{"compound": "SiO2", "space_group": "Cc, monoclinic", "system": "small hole polaron", "method": "r2SCAN", "trapping energy [eV]": 0.68, "energy level above the valence band maximum [eV]": 2.04, "energy cost of the lattice distortion [eV]": 1.36}